Simulation summary

compound; space group; method; volume per atom [Å^3/atom]
Rb4IrO4; C2/m, no. 12; DFT-r2SCAN; 21
InTa6C3Se6; P31m; DFT-r2SCAN; 20
Pd8SbAs2; C2/m, no. 12; DFT-r2SCAN; 16
Tl2At3; I4_1/amd, no. 141; DFT-PBEsol; 39
La2SeSO6Cl2; Pm, no. 6; MACE-MPA-0+D3(BJ) (machine-learned potential); 23
DyPt3B; P4mm, no. 99; DFT-r2SCAN; 16
LaMoN3; Pmc2_1, no. 26; r²SCAN+SOC; 13
Mg6LaHf; P4/mmm, no. 123; DFT (LDA); 23